Computed values

MgMn2SSe2 (space group #44) by DFT-r2SCAN (remark: not the ground state) => volume of the unit cell 296.5 Å³, number of formula units Z 2
ordered Ga0.5Al1.5O3 (space group #8) by MACE-MPA-0 (machine-learned potential) => conventional cell volume (20 atoms) 200.5 Å³, volume per atom 10.03 Å³
CuAsS (space group #31) by BEEF-vdW => cell volume (Z = 2) 109.1 Å³, volume per atom 18.19 Å³
TiTa17C9 (space group #160) by DFT-r2SCAN => volume of the unit cell (hexagonal axes) 1115 Å³, number of atoms in the cell 81
SnGeSiO6 (space group P2) by rigid-ion Morse (force field) => cell volume (9 atoms) 161.9 Å³, volume per atom 17.99 Å³
Pb2SnZrO6 (space group #123) by DFT-PBEsol => cell volume V (Z = 1) 137.7 Å³
Sb2Te3 (space group #164) by r2SCAN+D3(BJ) => unit cell volume 166.6 Å³, number of formula units Z 1
Hf2BiN (space group #194) by DFT-HSE06 => volume of the conventional unit cell (8 atoms) 139.7 Å³
NbMo4 (space group P-1) by DFT-r2SCAN => volume of the conventional unit cell 80.27 Å³, number of formula units Z 1
Sn4TeSe2S (space group #10) by r2SCAN+rVV10 => unit-cell volume 219.1 Å³, number of formula units Z 1
Pb5S3Te2 (space group I-4m2) by DFT-PBEsol => unit-cell volume 677.2 Å³, number of formula units Z 2
face-centered cubic Hf by DFT-PBE => volume of the conventional unit cell (4 atoms) 90.51 Å³
Ag2VI3O11 (space group #61) by DFT-r2SCAN => unit cell volume (136 atoms) 1953 Å³
Cs2CaMgAs2 (space group #115) by PET-MAD-S 1.6 (machine-learned potential) => volume of the conventional unit cell (6 atoms) 203.5 Å³
HoHfTa3C5 (space group #160) by DFT-PBE => unit cell volume (hexagonal axes, Z = 3) 365.1 Å³
L10 NiFe (space group #123) by EAM (force field) => volume of the conventional unit cell (Z = 1) 20.63 Å³, volume per atom 10.32 Å³
WSiO4 (space group #216) by PET-OMat-S (machine-learned potential) => unit cell volume (24 atoms) 556.6 Å³
Cs2Cu2HfTe4 (space group #21) by r2SCAN+rVV10 => cell volume V 591.8 Å³, number of atoms in the cell 18
Ca2MnO2(OH)3 (space group #2) by DFT-HSE06 => unit cell volume 253.4 Å³, number of formula units Z 2
inverse spinel NiIn2S4 (space group #74) by DFT-r2SCAN => unit-cell volume 586.0 Å³, number of atoms in the cell 28, volume per atom 20.93 Å³
CsCuSO4 (space group #216) by DFT-r2SCAN => unit-cell volume 526.7 Å³, number of formula units Z 4, volume per atom 18.81 Å³
TiZrS2Se2 (space group #156) by PET-OMat-S+D3(BJ) (machine-learned potential) => unit cell volume 128.0 Å³, number of formula units Z 1
GeV2O4(OH)2 (space group #62) by r2SCAN+U => cell volume (44 atoms) 423.3 Å³, volume per atom 9.620 Å³
Ca2LaAg2Ge2 (space group #166) by DFT-r2SCAN => volume of the unit cell (hexagonal axes) 513.6 Å³, number of formula units Z 3